Computed values

- Ga3AlN4 (P-43m), at 600 K: r²SCAN 3rd-order/2nd-order force ratio in percent for thermal displacements with classical statistics 19, percentage share of four-phonon interactions in the scattering of heat-conducting phonons 7, percentage of lattice thermal conductivity from wave-like tunnelling 1